First-principles data

| crystal | space group | functional | result |
|---|---|---|---|
| Mg2Sn2As3P | C2 | r2SCAN+rVV10 | unit cell volume 426.9 Å³; number of atoms in the cell 16; volume per atom 26.68 Å³ |
| SbGa4PAs4 | R3m | DFT (PBEsol) | cell volume (hexagonal axes) 717.8 Å³; number of formula units Z 3 |
| Ge2STe | R3m | DFT (PBEsol) | volume of the unit cell (hexagonal axes) 268.9 Å³; number of atoms in the cell 12 |
| Ag2ZnSiO4 | Pc | WC | unit cell volume 205.0 Å³; number of atoms in the cell 16 |